Calculated properties

MoIr₃ (#194)
functional: r²SCAN
unit cell volume: 115.0 Å³
number of atoms in the cell: 8

Ti₂HfIn (#65)
functional: HISS
unit cell volume: 155.2 Å³
number of atoms in the cell: 8

NbRhPd₂ (#139)
functional: r²SCAN
unit cell volume: 120.2 Å³
number of atoms in the cell: 8

Cs₂BeVS₄ (#70)
functional: r2SCAN+rVV10
unit cell volume: 1822 Å³
number of atoms in the cell: 64

Fe₁₂CN₂ (#15)
functional: r²SCAN
unit cell volume (Z = 4): 642.0 Å³
volume per atom: 10.70 Å³

HfNbV₂O₈ (#12)
functional: GGA-PBE
unit cell volume: 271.1 Å³
number of atoms in the cell: 24
volume per atom: 11.29 Å³

Cu₂In₃Au₂ (#12)
functional: HSE
unit cell volume: 261.8 Å³
number of atoms in the cell: 14

tantalum dioxyfluoride (#62)
functional: r2SCAN+rVV10
unit cell volume: 199.5 Å³
number of formula units Z: 4
volume per atom: 12.47 Å³